First-principles data

PuTh3Ba4N8 [R-3m] by r²SCAN -> total DOS at the Fermi energy calculated with SOC 0.02 per eV per atom
Hf4MoIn3 [P4/mmm] by r²SCAN -> total DOS at the Fermi energy calculated with SOC 0.68 per eV per atom
Ga5Ir6Ni [Immm] by r²SCAN -> total DOS at the Fermi energy calculated with SOC 0.27 per eV per atom